Computed values

PBE gives monoclinic BiFeO6Sc2 (No. 8) ((001) biaxial strain, ε∥ = +2%, ε⊥ = 0) a maximum atom-resolved spin moment of 4.297 μ_B.